Simulation summary

Within PET-OMat-S (machine-learned potential), NiTiSi₂ (#59) is found to have a unit cell volume (Z = 2) of 108.9 Å³.
Mg5RhZn (P4/mmm) was studied in LDA, where its unit-cell volume (7 atoms) equals 130.1 Å³.
Within PBEsol, ordered Cs₀.₅Rb₀.₅F (#123) is found to have a unit cell volume of 97.92 Å³ and a number of atoms in the cell of 4.
Within vdW-DF3-opt2, HgKF₃ (#221) is found to have a unit cell volume (Z = 1) of 93.69 Å³.
Si₃GeS₆Se₂ (#1) was studied in HSE06+D3(BJ), where its cell volume equals 293.6 Å³ and its number of formula units Z equals 1.
Cs3Mg3BrCl8 (Cm) was studied in PBEsol, where its conventional cell volume equals 817.6 Å³ and its number of atoms in the cell equals 30.
Within r2SCAN, MnLiP (#129) is found to have a unit cell volume (6 atoms) of 98.16 Å³.
NiMo₃ (#221) was studied in PBEsol, where its cell volume equals 56.21 Å³ and its number of atoms in the cell equals 4.